Calculated properties

AuRaOF [P4/nmm] by HSE12s => unit cell volume 146.2 Å³, number of atoms in the cell 8
Ni4La3 [Cmcm] by r2SCAN meta-GGA => volume of the unit cell (28 atoms) 561.4 Å³
Cs2TeCl4Br2 [I4/mmm] by PET-OMat-S (machine-learned potential) => volume of the unit cell (18 atoms) 669.5 Å³
Ga2PdYb [Cmcm] by r2SCAN meta-GGA => volume of the conventional unit cell 293.3 Å³, number of formula units Z 4, volume per atom 18.33 Å³
CdKGeO3F [P-6m2] by SevenNet-0 (machine-learned potential) => unit cell volume (Z = 1) 124.7 Å³
Ba5Sr [Cm] by r2SCAN meta-GGA => unit cell volume 783.4 Å³, number of formula units Z 2
Cd2HgTe3 [P3m1] by DFT (PBEsol) => cell volume V 206.2 Å³, number of atoms in the cell 6, volume per atom 34.36 Å³
Ir3TiO8 [C2/m] by DFT (PBEsol) => volume of the unit cell 252.5 Å³, number of formula units Z 2